First-principles data

ilmenite-type sodium niobium oxide (R$\bar{3}$) | r2SCAN, harmonic | lowest zone-centre optical mode frequency calculated with r2SCAN (negative if imaginary) 166 cm^-1 | largest vibrational wavenumber at the Brillouin-zone centre (r2SCAN, LO shift omitted) 795 cm^-1 | r2SCAN frequency of the softest cell-doubling mode (imaginary shown as negative) 64 cm^-1 | most negative vibrational frequency with the r2SCAN meta-GGA (0 if all frequencies are real) 0 cm^-1 | highest frequency in the r²SCAN phonon dispersion 813 cm^-1 | centre of gravity of the r²SCAN vibrational density of states 356 cm^-1
ScPt2Al (Fm-3m) | r2SCAN, harmonic | lowest zone-centre optical mode frequency calculated with r2SCAN (negative if imaginary) 61 cm^-1 | largest vibrational wavenumber at the Brillouin-zone centre (r2SCAN, LO shift omitted) 281 cm^-1 | r2SCAN frequency of the softest cell-doubling mode (imaginary shown as negative) -39 cm^-1 | most negative vibrational frequency with the r2SCAN meta-GGA (0 if all frequencies are real) -43 cm^-1 | highest frequency in the r²SCAN phonon dispersion 326 cm^-1
orthorhombic LaTh$_2$Ru$_3$ (Pmmn) | r2SCAN, harmonic | lowest zone-centre optical mode frequency calculated with r2SCAN (negative if imaginary) -22 cm^-1 | largest vibrational wavenumber at the Brillouin-zone centre (r2SCAN, LO shift omitted) 167 cm^-1 | r2SCAN frequency of the softest cell-doubling mode (imaginary shown as negative) -37 cm^-1 | most negative vibrational frequency with the r2SCAN meta-GGA (0 if all frequencies are real) -37 cm^-1 | highest frequency in the r²SCAN phonon dispersion 167 cm^-1
UNbO5 (Pbcm), element: O | harmonic phonons (r2SCAN, with PBEsol+U's Born charges) | lowest zone-centre optical mode frequency calculated with r2SCAN (negative if imaginary) 50 cm^-1 | largest vibrational wavenumber at the Brillouin-zone centre (r2SCAN, LO shift omitted) 858 cm^-1 | r2SCAN frequency of the softest cell-doubling mode (imaginary shown as negative) 29 cm^-1 | most negative vibrational frequency with the r2SCAN meta-GGA (0 if all frequencies are real) 0 cm^-1 | highest frequency in the r²SCAN phonon dispersion 961 cm^-1 | centre of gravity of the r²SCAN vibrational density of states 335 cm^-1